Computed values

crystal; space group; functional; result
tantalum(V) oxide; Pmmm, No. 47; DFT-r2SCAN; cell volume (Z = 2) 195.7 Å³
V2Se5; I4/mmm, No. 139; PET-OMAD-S (machine-learned potential); "cell volume 464.3 Å³; number of formula units Z 2"
Ca6MoO8; Fm-3m; r²SCAN+U+rVV10; "cell volume 842.4 Å³; number of formula units Z 4"
Co4NbTi; F-43m, No. 216; DFT-PBEsol; cell volume (Z = 4) 286.4 Å³